First-principles data

Task: estimate the GW (G₀W₀@r2SCAN) result for CsCu$_{3}$S$_{2}$ (P$\bar{3}$m1).
Answer: quasiparticle weight at valence top 0.70 and quasiparticle weight at conduction bottom 0.79